Calculated properties

Zr₅C₄O (space group R-3m, #166) by r2SCAN → magnetic moment 0.00 μB/formula unit
CoRh₂W (space group Ama2, #40) by r2SCAN+rVV10 (remark: another spin order may be lower) → magnetic moment 1.11 μB/formula unit
NiPt5Fe2 (space group I4/mmm) by PBEsol+SOC (remark: another spin order may be lower) → total magnetic moment 8.83 μB/formula unit
AlCuFe (space group P4/nmm, #129) by r2SCAN+rVV10 → total spin moment 2.28 μB/formula unit
NaGdFeH6 (space group F-43m) by r2SCAN → magnetic moment 7.00 μB per formula unit
GaZnNb₄C₂ (space group P-6m2, #187) by r2SCAN → magnetic moment per formula unit 0.00 μB
CoK₂RbF₅ (space group P4/mbm, #127) by PBE+U (remark: another spin order may be lower) → net magnetic moment per formula unit 3.00 μB
Ni3IrSi2 (space group Pmc21) by r2SCAN → total magnetic moment 0.00 μB per formula unit
LiScIn2Cl6 (space group Fm-3m) by r2SCAN+rVV10 → magnetic moment 0.00 μB/formula unit
Bi₂Sb₂S₃ (space group R-3m, #166) by r2SCAN+rVV10 → magnetic moment per formula unit 0.00 μB
CoFe₃Sc₂ (space group P6₃/mmc, #194) by r2SCAN → total magnetic moment 6.88 μB per formula unit
Pd₂Ir₆B₈Br₃ (space group P-1, #2) by r2SCAN → net moment per formula unit 0.00 μB
NaCaAlF6 (space group P321) by r2SCAN → magnetic moment 0.00 μB per formula unit
Ti₂CN (space group I4₁/amd, #141) by r2SCAN → net magnetic moment 0.00 μB per formula unit
K3OBr (space group Pm-3m) by r2SCAN+rVV10 → magnetic moment per formula unit 0.00 μB
TiNbVSn (space group Pmmm) by r2SCAN → magnetic moment 0.00 μB per formula unit
Zr4Ag2O (space group Fd-3m) by r2SCAN → magnetic moment 1.62 μB per formula unit
TaTiC (space group P3m1, #156) by r2SCAN → magnetic moment per formula unit 0.5 μB
AgRu₂ (space group P-6m2, #187) by rSCAN (remark: another spin order may be lower) → magnetic moment per formula unit 0.56 μB
Be₂SiS₄ (space group I-42m, #121) by r2SCAN → net moment 0.00 μB per formula unit
TlFeBO₆N (space group R3, #146) by r2SCAN+U+rVV10 → net moment 0.00 μB/formula unit
Si₂OS₃ (space group P-4n2, #118) by r2SCAN → magnetic moment per formula unit 0.00 μB
TaAl₄N₅ (space group P3m1, #156) by r2SCAN → total magnetic moment per formula unit 0.00 μB
PaMoBe4 (space group P-6m2) by rev-vdW-DF2 → magnetic moment 0.00 μB/formula unit
Sn₂Sr₃O₇ (space group Cmcm, #63) by HSE06 → net magnetic moment 0.00 μB per formula unit
GaScNiO₄ (space group Imma, #74) by r2SCAN+U → magnetic moment 0.00 μB/formula unit
PaEuS₄ (space group I4₁/amd, #141) by r2SCAN → total magnetic moment 0.00 μB/formula unit
Rh₂H₃ (space group R-3c, #167) by r2SCAN → total spin moment 0.00 μB/formula unit
RuTh₂C₂ (space group I4/mmm, #139) by r2SCAN → magnetic moment 0.00 μB/formula unit
Ru₄Hf₅Sc (space group P4/mmm, #123) by r2SCAN → magnetic moment 0.00 μB/formula unit
NaCd2AlS4 (space group I-4) by HSEsol → magnetic moment per formula unit 0.00 μB
Ta₂LiB₆ (space group P6/mmm, #191) by r2SCAN → net moment 0.00 μB per formula unit